Simulation summary

BaLa2Ti3O10 in Cmcm, #63 by r2SCAN => convex hull distance ΔE_hull 0.0 meV atom⁻¹, E_coh 6.84 eV/atom, mass density 5.60 g/cm^3
Ba3Ge6O12N2 in P-3, #147 by r2SCAN => convex hull distance ΔE_hull 0.0 meV atom⁻¹, E_coh 5.20 eV/atom, mass density 5.10 g/cm^3
Zn2Sn3O8 in P63mc by r2SCAN => convex hull distance ΔE_hull 84 meV atom⁻¹, E_coh 4.44 eV/atom, mass density 6.49 g/cm^3, formation energy with SOC -1.708 eV/atom
LuTiO3Br in C2/m, #12 by r2SCAN => convex hull distance ΔE_hull 0.0 meV atom⁻¹, E_coh 6.39 eV/atom, mass density 6.39 g/cm^3
BaCa2ZnS4 in Cmcm, #63 by r2SCAN => convex hull distance ΔE_hull 27 meV atom⁻¹, E_coh 4.50 eV/atom, mass density 3.52 g/cm^3
Rb2Al2O(OH)6 in Aea2, #41 by r2SCAN => convex hull distance ΔE_hull 0.0 meV atom⁻¹, E_coh 4.41 eV/atom, mass density 2.82 g/cm^3
Na2HfSe3 in C2/m, #12 by r2SCAN => convex hull distance ΔE_hull 0.0 meV atom⁻¹, E_coh 4.22 eV/atom, mass density 5.39 g/cm^3, formation energy with SOC -1.534 eV/atom
La4Ti3O12 in P-1 by r2SCAN => convex hull distance ΔE_hull 101 meV atom⁻¹, E_coh 6.92 eV/atom, mass density 5.41 g/cm^3
RbScSe4 in P4/nbm, #125 by r2SCAN+rVV10 => convex hull distance ΔE_hull 19 meV atom⁻¹, E_coh 3.87 eV/atom, mass density 4.78 g/cm^3
Sr5Mo2N7 in P-1 by r2SCAN => convex hull distance ΔE_hull 0.0 meV atom⁻¹, E_coh 4.95 eV/atom, mass density 4.84 g/cm^3
Ba3GdInS6 in R-3c, #167 by r2SCAN+rVV10 => convex hull distance ΔE_hull 0.0 meV atom⁻¹, E_coh 5.05 eV/atom, mass density 4.97 g/cm^3
Li5PuO5 in C2/m, #12 by r2SCAN => convex hull distance ΔE_hull 17 meV atom⁻¹, E_coh 4.71 eV/atom, mass density 4.97 g/cm^3, formation energy with SOC -2.438 eV/atom